We ran MACE-MPA-0 (machine-learned potential) on Cu3In2 (No. 164) and found that its B_0 is 80 GPa.

We ran r2SCAN meta-GGA on Zr2Si (I4/mcm) and found that its r2SCAN-calculated adhesion work W_adh at the interface with GaN(10−10) is 2.78 J m-2, its γ_int with GaN(10−10) (r²SCAN) is 1.23 J m-2 and its r2SCAN adhesion-to-cohesion ratio on the (10−10) surface of GaN is 0.65.